- Fm-3m Au(111) on Pm-3m Ti3AlC(111): r²SCAN+rVV10 work of separation 4.22 J/m², shortest distance across 2.69 Å, contact potential 0.683 eV